DFT results

ZnMg₂S₃ [Cc], absolute temperature 300 K by r²SCAN → median mean free path of heat-carrying phonons 110 nm, thermal-conductivity-weighted median phonon group velocity 3.1 km s⁻¹, median lifetime of the phonons responsible for heat conduction 30 ps